DFT results

r²SCAN run on Pt5SnP(101) surface in P4/mmm, No. 123, top layer Pt, then Pt and SnP finished: electron work function = 4.74 eV
PBEsol+DMFT run on L21 MnCo2Ge, 10 GPa finished: largest lasting magnetic moment of any d shell in the paramagnetic regime = 3.315 μB, largest instantaneous d-shell magnetic moment = 3.511 μB
r²SCAN+rVV10 run on amorphous Si–B–C–N (11 at.% Si, 30 at.% B, 35 at.% C and 24 at.% N, density 2.765 g/cm³) (remark: a learned potential made the glass) finished: specific heat capacity in the harmonic approximation at 100 K = 0.139 J/(g K), specific heat capacity in the harmonic approximation at 150 K = 0.302 J/(g K), specific heat capacity in the harmonic approximation at 200 K = 0.476 J/(g K), specific heat capacity in the harmonic approximation at 250 K = 0.644 J/(g K), specific heat capacity in the harmonic approximation at 300 K = 0.798 J/(g K), specific heat capacity in the harmonic approximation at 400 K = 1.05 J/(g K)
r²SCAN run on Mg8Ir2In in Cm, No. 8 finished: maximum ρλ over the transport axes = 22.7 ×10⁻¹⁶ Ω m²
r²SCAN run on beta-ZrSi, neutral Si vacancy, silicon-rich environment finished: formation energy before relaxation = 2.96 eV, change in net magnetic moment = 0.0 μB
HSE run on Tl2AlF5 in Cmcm, In substituting for Tl, 1 in 8 finished: substitution energy = 0.40 eV
r²SCAN run on Zr4GaC2P in P-6m2, No. 187 finished: intraband plasma frequency = 3.75 eV, r.m.s. Fermi speed = 5.14 ×10⁵ m/s, bulk resistivity × electron mean free path = 18.2 ×10⁻¹⁶ Ω m², minimum plasma frequency = 1.41 eV, maximum plasma frequency = 4.48 eV, ρ0λ along the best axis = 12.7 ×10⁻¹⁶ Ω m²
r²SCAN run on ZrCuGeAs in P4/nmm finished: rate of change of the top mode's frequency with pressure = 3.1 cm-1/GPa, Grüneisen constant of the highest-frequency vibration = 1.64, minimum phonon Gruneisen parameter with a low-frequency cutoff of 50 cm-1 = 1.25, bulk modulus = 125 GPa
r²SCAN+rVV10 run on Fr2Te2Se3 in C2/m, No. 12 finished: plasmonic quality factor −ε1/ε2 at 633 nm = 0.24, solar absorptivity of the opaque material = 56 %, daylight transmittance of a 10 nm film = 50 %, width of the photon-energy range with hyperbolic dispersion = 0.93 eV, avg. Im ε_inter for λ from 800 to 2500 nm = 19
r²SCAN with HSE06 band edges run on Na2PdO2 in Immm, No. 71, C at the O position finished: charge-state transition level (+1/0) referenced to the VBM = 0.81 eV, charge-state transition level (+1/0) under the CBM = 2.30 eV, charge-state transition level (0/−1) referenced to the VBM = 1.98 eV, charge-state transition level (0/−1) under the CBM = 1.13 eV
r²SCAN run on Rb3KAg2P2 in Pm, Cd substituting for Ag, 1 in 8 finished: lattice parameter along the a axis = 6.399 Å, cell parameter along the b axis = 6.037 Å, lattice constant c = 6.577 Å, average bond length at the dopant site (2 nearest neighbors) = 2.484 Å, change in average atomic volume = 0.800 %
r²SCAN+rVV10 run on K2CuAsCl6 in C2, No. 5 finished: closest Cu–Cl contact distance = 2.29 Å, closest As–Cl contact distance = 2.36 Å, closest K–Cl contact distance = 3.15 Å
r²SCAN+rVV10 with HSE06 band edges run on C11H10O3 in P21, Cl on O's site, site 2a at 0.13 0.5 0.02 finished: ZPL (e⁻ capture at q = +1) = 2.25 eV, lattice reorganization energy λ (e⁻ capture, initial q = +1) = 0.25 eV, mean energy of the phonons coupled to electron capture by a center of charge +1 = 106 meV, classical barrier for electron capture by multiphonon emission at a center of charge +1 = 3.94 eV, peak emission energy Eem for electron capture at charge +1 (if radiative) = 2.00 eV, PL FWHM (300 K, electron capture, initial charge +1) = 0.39 eV
r²SCAN run on V20BeSi4C7(021) surface in Cmm2, No. 35 finished: E_surf = 3.06 J m-2
r²SCAN+rVV10 run on FrK2At3 in P-3m1, No. 164 finished: hole effective mass in the ab plane = 2.5 m_0, c-axis hole effective mass = 2.2 m_0
r²SCAN run on LaBO3(112) surface in Pnma, No. 62 finished: E_surf = 0.88 J m-2
HSE run on GaP, complex formed by Cd at the Ga position and Mg at the Ga position finished: E_bind (p-type limit, EF = Ev, positive means attraction) = 0.20 eV, E_bind (EF = Ev + Eg/2, positive means attraction) = -0.35 eV, E_bind (n-type limit, EF = Ec, positive means attraction) = -0.35 eV, E_bind (neutral defects, positive means attraction) = 0.20 eV
PET-OMat-S (machine-learned potential) run on spinel ZnV2O4 (remark: not the ground state) finished: lowest ω_opt(Γ) (< 0 if imaginary) = 164.3 cm-1
r²SCAN run on Hf2TiPd4P4 in Pm, No. 6 finished: maximum ρλ over the transport axes = 302 ×10⁻¹⁶ Ω m²
HSE run on Hf4Se in I-42d, (100) surface, 8.2 Å film finished: electron work function = 3.23 eV
r²SCAN run on Rh3Zn2Sb in P-3m1, No. 164 finished: elastic stiffness C11 = 286 GPa, elastic stiffness C12 = 150 GPa, elastic stiffness C13 = 130 GPa, elastic stiffness C33 = 293 GPa, elastic stiffness C44 = 37.7 GPa, elastic stiffness C14 = 27.9 GPa
r²SCAN run on Sr2Ag2AsPO8 in Amm2, +2% uniaxial strain along [010] finished: static k value = 9.9
HSE run on LiMoO3 in P-1, No. 2 finished: calculated Eg (direct) = 2.23 eV, calculated energy gap including spin-orbit interaction = 2.21 eV
r²SCAN run on InGaAl5P7 in R3m, No. 160, ε_biax = -1% in the (0001) plane finished: harmonic mean of the directional hole effective masses = 0.403 m_0, strain energy = 2.578 meV/atom, mean in-plane stress σ∥ (positive = tensile) = -1.974 GPa
r²SCANh run on YBi2TaO7 in Imma, No. 74 finished: calculated band gap = 3.32 eV
r²SCAN+rVV10 run on BeHCl in Cmc2_1, No. 36 finished: mh* (DOS) = 4.5 m_0, effective density of states in the valence band at 300 K = 2.4e+20 per cm³, splitting of the top two valence bands = 0.00 eV
PET-OMAD-S (machine-learned potential) run on Sr2LuWO6 in C2/m, +6.75% shear strain between [100] and [010] (remark: without LO-TO splitting) finished: highest Γ-point phonon frequency = 763 cm-1
r²SCAN with HSE06 band edges run on largely disordered HfNi on amorphous ZrO2 with 4.5 O/nm² between them (remark: a learned potential made the glass; doubtful) finished: p-type Schottky barrier height = 4.275 eV
r²SCAN+rVV10 run on ZnIn2Te2S2 in P1, No. 1 finished: elastic stiffness C24 = 9.8 GPa, elastic stiffness C25 = 0.0 GPa, elastic stiffness C26 = 0.1 GPa, elastic stiffness C34 = 10.0 GPa, elastic stiffness C35 = 0.2 GPa, elastic stiffness C36 = 0.2 GPa
SOGGA run on IrPd3 in Pm-3m, No. 221 finished: formation energy per atom = 0.13 eV/atom
r²SCAN run on MnCo in Pm-3m, No. 221 finished: ρ = 8.25 g/cc, decomposition energy (negative if stable) = 71 meV/atom, E_coh per atom = 4.10 eV/atom, density of states at the Fermi energy = 0.74 per eV per atom
r²SCAN run on BaAu6Si2 in P4/mmm, No. 123 finished: calculated energy gap including spin-orbit interaction = 0.00 eV